Computed values

r2SCAN shifted to the HSE06 gap run on Eu₂Si₂O₇ [No. 14] finished: long-wavelength limit of the optical refractive index n_∞ = 1.92, optical dielectric constant = 3.70, index of refraction n for 589 nm light = 2.04, long-wavelength Δn = 0.099, birefringence value (Δn) at λ = 589 nm = 0.155, V_d = 5.9
HSE06 run on Ag₂MgTeSe₄ [No. 74], +1% biaxial strain in the (010) plane, other dimensions held finished: calculated electronic band gap = 0.0 eV
r2SCAN run on Au₂IrLa₅N [No. 36] finished: La–N nearest-neighbor distance = 2.25 angstrom, La–Ir nearest-neighbor distance = 2.77 angstrom, La–Au nearest-neighbor distance = 3.15 angstrom
r2SCAN+rVV10 run on Fr₃P [No. 194] finished: electron occupation of the 3p subshell per phosphorus atom = 4.7, DOS-weighted average of E − E_F over occupied P 3p states = -0.45 eV
r2SCAN+rVV10 with HSE06 band edges run on Pt (111) coating on Sr-terminated SrHfO₃ (010) finished: φ_Bn = 3.34 eV
r2SCAN run on MgBa₃Ge₂ [No. 72] finished: heat of formation = -0.6 eV per atom
G0W0@PBEsol run on ZrRh2Au [P4/mmm], start: PBEsol finished: τ_e at 2 eV (G₀W₀, PBEsol starting point) = 12.8 fs, electron inelastic mean free path at 2 eV (G0W0 on top of PBEsol) = 2.9 nm, τ_h at 2 eV (G₀W₀, PBEsol starting point) = 4.4 fs, hole inelastic mean free path at 2 eV (G0W0 on top of PBEsol) = 1.3 nm, electron inelastic mean free path at 5 eV (G0W0 on top of PBEsol) = 1.4 nm
r2SCAN+rVV10 run on Pt (111)–1L-BiOI interface finished: unrelaxed separation energy per unit area = 0.623 J/m^2, interfacial separation d_int = 2.762 angstrom, contact work function = 5.834 eV, VL shift on addition of the two-dimensional layer = -1.172 eV
r2SCAN run on HoBa₂SbO₆ [No. 225] (remark: not the ground state) finished: volume per atom = 15 Å3/atom
r2SCAN+rVV10 run on ZrTeSeS [P21/m], at 300 K finished: median mean free path (MFP) of heat-conducting phonons = 41 nm, median group speed of heat-conducting phonon modes = 2.1 km/s, median τ of heat-carrying phonons = 17 ps
r2SCAN+U run on Fe4(OH)12·H2O [P1] finished: largest local spin moment inside an integration sphere = 4.03 μB
r2SCAN + SOC run on PtCoHfMg [No. 216] finished: MAE per unit volume = -4.04 MJ/m³, MCA energy = -1.6 meV per magnetic atom